| Crystal | Symmetry | Functional | Result |
|---|---|---|---|
| IrY4Si3 | Pmm2 | DFT (r2SCAN) | Y-4d N(EF) per eV per Y atom 0.72; Ir-5d N(EF) per eV per Ir atom 0.50; Si-3p N(EF) per eV per Si atom 0.26 |
| Ba2AsSe5 | Cm | r2SCAN+rVV10 | Ba-5d N(EF) per eV per Ba atom 0.054; As-4s N(EF) per eV per As atom 0.11; As-4p N(EF) per eV per As atom 0.16; Se-4p N(EF) per eV per Se atom 0.25 |